Simulation summary

[r2SCAN meta-GGA] intermetallic FeCoIrAl [F-43m]: perceptual lightness L* = 82, CIELAB a* (+ red, − green) = -9, colour coordinate b* = 3, colour coordinate C* (CIELAB) = 9
[rev-vdW-DF2] niobium sulfide (NbS2) [R-3m], sheet, 1 layer thick: cleavage energy = 0.38 J m⁻²